Simulation summary

Sr4CaSi3 (I4/mcm) | r²SCAN | magnetic moment: 0.00 μB per formula unit
ErAuCu4 (F-43m) | r²SCAN (remark: other calculations of this phase find no net moment) | magnetic moment: 2.9 μB per formula unit
Ca3SiF10 (C2/m) | r²SCAN | magnetic moment: 0.00 μB per formula unit
TiRuO3 (R-3m) | PBEsol | magnetic moment: 0.18 μB per formula unit
Ba2Be2SbAs3 (Imm2) | PBE | magnetic moment: 0.00 μB per formula unit
Cu3Se2 (P-421m) | rev-vdW-DF2 | magnetic moment: 0.00 μB per formula unit
MnS (Cmc21) | LDA | magnetic moment: 0.00 μB per formula unit
Mg2Ir2B (Immm) | r²SCAN | magnetic moment: 0.00 μB per formula unit
Co4B3 (Pnma) | r²SCAN | magnetic moment: 3.19 μB per formula unit
Fe2Co3Ni2 (C2/m) | PBEsol | magnetic moment: 11.08 μB per formula unit
NiPt3Si4 (P21/m) | r²SCAN | magnetic moment: 0.00 μB per formula unit
MnCo8 (I4/mmm) | vdW-DF2 | magnetic moment: 15.33 μB per formula unit
SrGd2O4 (Pnma) | r²SCAN | magnetic moment: 0.00 μB per formula unit
Sc2SnO4 (Pca21) | r²SCAN+rVV10 | magnetic moment: 0.00 μB per formula unit
Gd2Ni4GaP3 (P4mm) | r²SCAN | magnetic moment: 0.12 μB per formula unit
Co9Pt (Amm2) | r²SCAN | magnetic moment: 16.60 μB per formula unit
Co2PtNi (Pmmm) | LDA (remark: another spin order may be lower) | magnetic moment: 4.41 μB per formula unit
Hf4Mn2Fe5Co (C2/m) | PBEsol (remark: another spin order may be lower) | magnetic moment: 9.44 μB per formula unit
MoReSe4 (P-6m2) | LDA | magnetic moment: 0.00 μB per formula unit
Y2CrAlO6 (P4/mmm) | r²SCAN (remark: not the ground state) | magnetic moment: 3.0 μB per formula unit
Mn2NbSn (Fm-3m) | r²SCAN+rVV10 | magnetic moment: 5.46 μB per formula unit
Ba3LaRu2O9 (P63/mmc) | r²SCAN | magnetic moment: 0.00 μB per formula unit
ScMoO3 (R-3) | r²SCAN+U | magnetic moment: 0.00 μB per formula unit
L10 FePd | revPBE | magnetic moment: 3.26 μB per formula unit